Calculated properties

Formula	Symmetry	Theory	Remark	Result
Sr2CaMg	P4mm	r²SCAN	-	K_0 17 GPa
Zn2Pt2SnO8	P4_32_12	r²SCAN	-	formation energy from the elements -1.18 eV per atom
Pb5SnSe4Te2	Pm	HSE	-	DOS near E_F (about ±0.4 eV) 0.182 states/eV per atom
terbium disulfide (110) surface	P4/nmm	r2SCAN+rVV10	-	E_vac − E_F 4.09 eV
AlGa3N2PSb	Imm2	DFT-LDA	doubtful: it includes the strain energy of another functional's geometry	mixing enthalpy with respect to Amm2 Ga4N2PSb and Amm2 Al4N2PSb 5.108 meV per atom
CaLaNiRh	Amm2	r²SCAN	-	avg. Bader vol. (Ca) 14.7 Å3; avg. Bader vol. (La) 24.3 Å3; avg. Bader vol. (Ni) 24.0 Å3; avg. Bader vol. (Rh) 27.7 Å3
Mg2VO3	Immm	r2SCAN+U	-	rigidity modulus 126 GPa; modulus of elasticity 305 GPa; Poisson's ratio (μ) 0.21; density ρ 4.27 g/cm^3; bulk modulus B 173 GPa; universal elastic anisotropy index 0.03
La3PTe2	P-3m1	r2SCAN+rVV10	-	imaginary part of the interband dielectric function at 3 eV 5.1; imaginary part of the interband dielectric function at 5 eV 8.8